Simulation summary

Hf1 Ru1 W1 [No. 107] by r2SCAN -> magnetic moment 0.19 μB per formula unit
NbCo4Sb2Te2 [P42/m] by r2SCAN -> magnetic moment 0.00 μB per formula unit
LiLaSb2 [I4/mmm] by r2SCAN -> magnetic moment 0.00 μB per formula unit
Li1 Mo1 N2 [No. 166] by r2SCAN -> magnetic moment 0.00 μB per formula unit
O2 V1 [No. 225] by r2SCAN (remark: another spin order may be lower) -> magnetic moment 1.00 μB per formula unit
Nb1 Se4 Te2 V2 [No. 187] by rev-vdW-DF2 (remark: another spin order may be lower) -> magnetic moment 2.31 μB per formula unit
Co4 Fe1 Ni1 [No. 156] by PBEsol (remark: another spin order may be lower) -> magnetic moment 9.37 μB per formula unit
Bi2 Cl1 In1 Se4 [No. 12] by r2SCAN+rVV10 -> magnetic moment 0.00 μB per formula unit
Ni1 Pt2 Se3 [No. 135] by r2SCAN -> magnetic moment 0.00 μB per formula unit
Al1 As2 Ga1 O8 [No. 2] by r2SCAN+rVV10 -> magnetic moment 0.00 μB per formula unit
B2 O3 [No. 169] by r2SCAN0 -> magnetic moment 0.00 μB per formula unit
Co1 S2 Zn1 [No. 8] by PBE -> magnetic moment 0.00 μB per formula unit
Mn1 Pb4 Se4 Te1 [No. 82] by PBEsol (remark: another spin order may be lower) -> magnetic moment 5.00 μB per formula unit
2H-CoO2H by PBE -> magnetic moment 0.00 μB per formula unit
Cr2 Te3 [No. 148] by PBEsol -> magnetic moment 6.07 μB per formula unit
P4S4 [P21/c] by r2SCAN+rVV10 -> magnetic moment 0.00 μB per formula unit